Q: What does r2SCAN+U give for iron(III) oxyfluoride (Pmn2₁)?
A: The V/N is 11.1 Å³/atom.

Q: What does r2SCAN give for Sr₂GeSi (Amm2)?
A: The D(E_F) is 0.27 per eV per atom.

Task: estimate the r2SCAN+rVV10 result for C₄H₄B₂N₂₀ (P1̄).
Answer: energy above the convex hull 525 meV per atom, cohesive energy 4.72 eV/atom and D_calc 1.71 g/cm^3

Task: estimate the r2SCAN result for lanthanum oxide bromide (P4/nmm).
Answer: minimum lanthanum–oxygen bond distance d_min 2.39 Å and minimum lanthanum–bromine bond distance d_min 3.30 Å

Task: estimate the r2SCAN result for MnTiVSe₂S₂ (Cm).
Answer: energy separation to the next valence band of the same spin 0.08 eV

Q: What does PBEsol give for MgPb5Se6 (R32)?
A: The E_f is -0.51 eV/atom.

Task: estimate the r2SCAN result for ZrPdZnAl (F-43m).
Answer: unscreened Drude plasma energy 5.12 eV, lowest plasmon frequency 14.89 eV, interband absorption edge 0.60 eV, −Re(ε)/Im(ε) at a wavelength of 633 nm 0.07, total solar absorptance of an opaque surface 48 % and luminous transmittance T_lum for a 10 nm thin film 33 %

Q: What does BLYP give for titanite-type CaSi2O5 (C2/c)?
A: The aggregate shear modulus is 78.6 GPa, the effective isotropic Young modulus Y is 202 GPa, the orientation-averaged Poisson's ratio is 0.284, the C11 is 226 GPa, the C12 is 82.2 GPa and the C13 is 80.8 GPa.

Task: estimate the r2SCAN+rVV10 with HSE06 band edges result for a mercury-on-sulfur antisite defect in cinnabar (mercury(II) sulfide) (P3₂21) (in the growth that favours it most) (remark: further charges may be stable).
Answer: ΔE_f(q = +2) with the Fermi energy at the VBM -0.84 eV, ΔE_f(q = +1) with the Fermi energy at the VBM 0.23 eV, ΔE_f(q = 0) with the Fermi energy at the VBM 1.30 eV, ΔE_f(q = -1) with the Fermi energy at the VBM 3.26 eV, ΔE_f(q = -2) with the Fermi energy at the VBM 5.35 eV and ΔE_f(q = -3) with the Fermi energy at the VBM 7.71 eV

Q: What does PET-OMAD-S (machine-learned potential) give for Ag₃AuCd₂O₈ (P1̄) (-1.2% biaxial strain in the (010) plane)?
A: The elastic strain energy is 1.908 meV per atom and the average of the two in-plane principal stresses (tension taken as positive) is -2.095 GPa.

Q: What does r2SCAN give for Zr₃Fe₂Si₃ (Cmcm)?
A: The E_f is -0.75 eV/atom.

Task: estimate the r2SCAN shifted to the HSE06 gap result for CaPdIrO₆ (P3̄1c).
Answer: static refractive index n(0) 2.69, optical dielectric constant 7.25, 589 nm refractive index 3.51, Δn (long-wavelength limit) 0.319, birefringence Δn at 589 nm 0.006 and direct absorption onset at α = 1 μm⁻¹ 2.02 eV

Q: What does r2SCAN give for Pd7B3 (P63mc)?
A: The unscreened Drude plasma energy is 3.36 eV, the smallest principal Drude plasma energy ħω_p is 2.65 eV, the −Re(ε)/Im(ε) at a wavelength of 633 nm is 0.24, the total solar absorptance of an opaque surface is 39 %, the luminous transmittance T_lum for a 10 nm thin film is 30 % and the avg. Im ε_inter for λ from 800 to 2500 nm is 52.

Task: estimate the r2SCAN result for Y3Ga (Immm) (remark: metallic, and in good metals electrons carry most of the heat).
Answer: K/μ 1.37, longitudinal elastic wave velocity (v_l) 4.49 km s⁻¹, shear wave velocity 2.73 km s⁻¹, average acoustic velocity 3.01 km s⁻¹, θ_D 296 K and minimum lattice thermal conductivity 0.60 W/mK

Task: estimate the HSE06 result for MgLaSn (I4/mmm).
Answer: calculated energy gap 0.00 eV

Task: estimate the r2SCAN result for HfZrZn17 (R3m).
Answer: real part of the dielectric function at 633 nm 7.7 and imaginary part of the dielectric function at 633 nm 30